Calculations on CrCl₂ [Pnnm, orthorhombic] with r2SCAN+U yield an electrons per atom (filled shells, Cr 3d) of 4.6, a band centre from the valence band top (filled shells, Cr 3d) of -1.66 eV, an electrons per atom (filled shells, Cl 3p) of 5.5 and a band centre from the valence band top (filled shells, Cl 3p) of -3.67 eV. Calculations on Bi₃Sn₄Cs [P4/mmm, tetragonal] with DFT-HSE06 yield a lowest optical phonon at the zone centre (negative if imaginary) of 25.31 cm⁻¹. With DFT-r2SCAN, we obtain for CuLaCaGe₃ [Fmmm, orthorhombic] an electrons per atom (filled shells, La 5d) of 2.2, a band centre from the Fermi level (filled shells, La 5d) of -2.52 eV, an electrons per atom (filled shells, La 4f) of 0.2, a band centre from the Fermi level (filled shells, La 4f) of -1.93 eV, an electrons per atom (filled shells, Cu 3d) of 9.7 and a band centre from the Fermi level (filled shells, Cu 3d) of -3.66 eV. With DFT-r2SCAN, we obtain for Sn₅RhLa [P4/mmm, tetragonal] (remark: metallic, and in good metals electrons carry most of the heat) a longitudinal sound speed of 3.68 km/s, a transverse sound speed of 1.81 km/s, a mean sound speed of 2.03 km/s, a Debye temperature of 207 K and a minimum lattice thermal conductivity of 0.48 W/(m K).